| Compound | Symmetry | Theory | Result |
|---|---|---|---|
| Ta2O5 | C2, no. 5 | r2SCAN | switching barrier upper bound 84.8 meV/atom; polar well depth upper bound 84.8 meV/atom; non-polar reference's energy above the crystal 84.8 meV/atom |
| La4MnOS6 | P63mc | r2SCAN | switching barrier upper bound 149 meV/atom; polar well depth upper bound 149 meV/atom; ideal switching field upper bound 108 MV/cm; non-polar reference's energy above the crystal 149 meV/atom |
| AgGaO2 | R3m, no. 160 | r2SCAN | switching barrier upper bound 81.2 meV/atom; polar well depth upper bound -81.2 meV/atom; non-polar reference's energy above the crystal -81.2 meV/atom |
| In3HfF9 | Cc, no. 9 | r2SCAN | switching barrier upper bound 51.4 meV/atom; polar well depth upper bound 51.4 meV/atom; non-polar reference's energy above the crystal 51.4 meV/atom |